First-principles data

Q: What does r2SCAN give for YAuGa (Imm2, orthorhombic)?
A: The states at the Fermi level per eV per atom of its element (Y 4d) is 0.53, the states at the Fermi level per eV per atom of its element (Au 5d) is 0.045, the states at the Fermi level per eV per atom of its element (Ga 4s) is 0.015 and the states at the Fermi level per eV per atom of its element (Ga 4p) is 0.16.

Q: What does r2SCAN give for Ca3YPd4 (P4/mmm)?
A: The states at the Fermi level per eV per atom of its element (Ca 3d) is 0.24, the states at the Fermi level per eV per atom of its element (Y 4d) is 0.57 and the states at the Fermi level per eV per atom of its element (Pd 4d) is 0.11.

Task: estimate the r2SCAN result for D03 Ta3W (Fm-3m).
Answer: states at the Fermi level per eV per atom of its element (Ta 5d) 0.87 and states at the Fermi level per eV per atom of its element (W 5d) 0.72

Task: estimate the r2SCAN result for Ti₂V₂Ru (I4/mmm, tetragonal).
Answer: states at the Fermi level per eV per atom of its element (Ti 3d) 0.49, states at the Fermi level per eV per atom of its element (V 3d) 0.74 and states at the Fermi level per eV per atom of its element (Ru 4d) 0.17

Q: What does r2SCAN give for RhIr₇ (Fm-3m, cubic)?
A: The states at the Fermi level per eV per atom of its element (Rh 4d) is 0.94 and the states at the Fermi level per eV per atom of its element (Ir 5d) is 0.87.

Task: estimate the r2SCAN result for Zr₅Ni₄P₄ (I4/m, tetragonal).
Answer: states at the Fermi level per eV per atom of its element (Zr 4d) 0.78, states at the Fermi level per eV per atom of its element (Ni 3d) 0.79 and states at the Fermi level per eV per atom of its element (P 3p) 0.19

Task: estimate the r2SCAN result for Sr₂NiAuIn₄ (Amm2, orthorhombic).
Answer: states at the Fermi level per eV per atom of its element (Sr 4d) 0.37, states at the Fermi level per eV per atom of its element (Ni 3d) 0.45, states at the Fermi level per eV per atom of its element (Au 5d) 0.065, states at the Fermi level per eV per atom of its element (In 5s) 0.060 and states at the Fermi level per eV per atom of its element (In 5p) 0.41

Task: estimate the r2SCAN result for MgRhSn (P4/nmm, tetragonal).
Answer: states at the Fermi level per eV per atom of its element (Rh 4d) 0.69, states at the Fermi level per eV per atom of its element (Sn 5s) 0.052 and states at the Fermi level per eV per atom of its element (Sn 5p) 0.68

Task: estimate the r2SCAN result for Hf₈C₃N₃S₂ (P-3m1, trigonal).
Answer: states at the Fermi level per eV per atom of its element (Hf 5d) 0.41, states at the Fermi level per eV per atom of its element (C 2p) 0.15, states at the Fermi level per eV per atom of its element (N 2p) 0.063 and states at the Fermi level per eV per atom of its element (S 3p) 0.050

Task: estimate the r2SCAN result for Rh4Cu3Sb (I4/mmm).
Answer: states at the Fermi level per eV per atom of its element (Rh 4d) 1.53, states at the Fermi level per eV per atom of its element (Cu 3d) 0.62, states at the Fermi level per eV per atom of its element (Sb 5s) 0.029 and states at the Fermi level per eV per atom of its element (Sb 5p) 0.13

Task: estimate the r2SCAN result for Zr2Co2Zn (Immm).
Answer: states at the Fermi level per eV per atom of its element (Zr 4d) 0.78, states at the Fermi level per eV per atom of its element (Co 3d) 0.41 and states at the Fermi level per eV per atom of its element (Zn 3d) 0.012

Task: estimate the r2SCAN result for TaPt8 (I4/mmm).
Answer: states at the Fermi level per eV per atom of its element (Ta 5d) 0.21 and states at the Fermi level per eV per atom of its element (Pt 5d) 0.87